We ran r2SCAN+rVV10 with HSE06 band edges on the gadolinium niobate (010) (C2/c)/carbon(110) (Fd-3m) interface (remark: 4f levels left out) and found that its valence-band edge of GdNbO4 above that of C is -2.29 eV and its conduction-band edge of GdNbO4 above that of C is -2.40 eV.

When Fm-3m Li2O(111) on P63/mmc MoSe2(0001) is calculated with r2SCAN+rVV10 with HSE06 band edges, the valence-band edge of Li2O above that of MoSe2 is -0.455 eV and the conduction-band edge of Li2O above that of MoSe2 is 4.81 eV.

We ran r2SCAN+rVV10 with HSE06 band edges on the actinium oxychloride (001) (P4/nmm)/indium phosphide (100) (F-43m) interface and found that its valence-band edge of AcOCl above that of InP is -2.67 eV and its conduction-band edge of AcOCl above that of InP is 1.64 eV.

When F-43m InSb(110) on I-42d AgInTe2(110) is calculated with r2SCAN+rVV10 with HSE06 band edges, the valence-band edge of InSb above that of AgInTe2 is 0.445 eV and the conduction-band edge of InSb above that of AgInTe2 is -0.263 eV.

We ran r2SCAN+rVV10 with HSE06 band edges on the strontium orthovanadate (0001) (R-3m)/barium titanate (100) (P4mm) interface and found that its valence-band edge of Sr3V2O8 above that of BaTiO3 is -0.493 eV and its conduction-band edge of Sr3V2O8 above that of BaTiO3 is 1.46 eV.

When the lanthanum copper oxyselenide (100) (P4/nmm)/hexaindium heptasulfide (001) (P21/m) interface is calculated with r2SCAN+rVV10 with HSE06 band edges, the valence-band edge of LaCuOSe above that of In6S7 is 0.14 eV and the conduction-band edge of LaCuOSe above that of In6S7 is 2.06 eV.

We ran r2SCAN+rVV10 with HSE06 band edges on the tin monoxide (001) (P4/nmm)/CaGe2O5(010) (P-1) interface and found that its valence-band edge of SnO above that of CaGe2O5 is 4.56 eV and its conduction-band edge of SnO above that of CaGe2O5 is 0.13 eV.

When the tellurium dioxide (100) (P41212)/Ba4As2O(001) (I4/mmm) interface is calculated with r2SCAN+rVV10 with HSE06 band edges, the valence-band edge of TeO2 above that of Ba4As2O is -3.10 eV and the conduction-band edge of TeO2 above that of Ba4As2O is -0.111 eV.

We ran r2SCAN+rVV10 with HSE06 band edges on the tellurium(10-10) (P3121)/chromium nitride (100) (Fm-3m) interface and found that its valence-band edge of Te above that of CrN is 0.55 eV and its conduction-band edge of Te above that of CrN is -0.66 eV.

We ran r2SCAN+rVV10 with HSE06 band edges on the NbRuSb(110) (F-43m)/TaRuSb(110) (F-43m) interface and found that its valence-band edge of NbRuSb above that of TaRuSb is -0.0159 eV and its conduction-band edge of NbRuSb above that of TaRuSb is -0.270 eV.

We ran r2SCAN+rVV10 with HSE06 band edges on the calcium oxide (100) (Fm-3m)/cadmium telluride (110) (F-43m) interface, coincidence cell 2 and found that its valence-band edge of CaO above that of CdTe is -0.831 eV and its conduction-band edge of CaO above that of CdTe is 3.19 eV.

We ran r2SCAN+rVV10 with HSE06 band edges on Fm-3m NaH(100) on P63/mmc CaIn2P2(0001) and found that its valence-band edge of NaH above that of CaIn2P2 is -2.59 eV and its conduction-band edge of NaH above that of CaIn2P2 is 1.16 eV.

When the gallium antimonide (110) (F-43m)/cadmium selenide (110) (F-43m) interface is calculated with r2SCAN+rVV10 with dielectric-dependent hybrid r2SCAN band edges, the valence-band edge of GaSb above that of CdSe is 1.63 eV.

We ran r2SCAN+rVV10 with HSE06 band edges on the ScAl3N4(010) (Cm) [wurtzite (11-20)]/zinc oxide (11-20) (P63mc) interface and found that its valence-band edge of ScAl3N4 above that of ZnO is 0.28 eV and its conduction-band edge of ScAl3N4 above that of ZnO is 2.80 eV.

We ran r2SCAN+rVV10 with HSE06 band edges on the beryllium oxide (10-10) (P63mc)/niobium iron antimonide (100) (F-43m) interface and found that its valence-band edge of BeO above that of NbFeSb is -4.32 eV and its conduction-band edge of BeO above that of NbFeSb is 4.02 eV.

When the silver indium sulfide (110) (I-42d)/copper gallium diselenide (110) (I-42d) interface is calculated with r2SCAN+rVV10 (remark: not checked against measurements), the valence-band edge of AgInS2 above that of CuGaSe2 is -0.76 eV and the conduction-band edge of AgInS2 above that of CuGaSe2 is -0.54 eV.